Compound; Space group; Method; Result
tetragonal ordered In0.6Ga0.4P0.8As0.2; I-4m2; HSE06; "unit-cell volume 479.9 Å³; number of atoms in the cell 20"
Sc2ZnPd; Fm-3m; LDA; volume of the unit cell (Z = 4) 272.6 Å³